Calculated properties

LiEuGaS3 [Cmcm] was studied in r2SCAN+U, with Eu²⁺ and U = 5 eV, where its position of the lowest empty 4f level by r2SCAN+U equals 10.1 eV and its position of the highest filled 4f level by r2SCAN+U equals -0.3 eV.